We ran SCAN on rhombohedral ordered Sn0.75Si0.25O2 (space group R-3) and found that its conventional cell volume (hexagonal axes, 36 atoms) is 359.1 Å³ and its volume per atom is 9.974 Å³.
We ran r2SCANh on zinc blende InAs and found that its conventional cell volume is 225.9 Å³, its number of formula units Z is 4 and its volume per atom is 28.24 Å³.
We ran BLYP on KCoSe2 (space group R3m) and found that its conventional cell volume (hexagonal axes, Z = 3) is 277.7 Å³.
We ran r2SCAN on tetragonal YIr2Ga2 (space group P4/nmm) and found that its conventional cell volume (10 atoms) is 179.4 Å³ and its volume per atom is 17.94 Å³.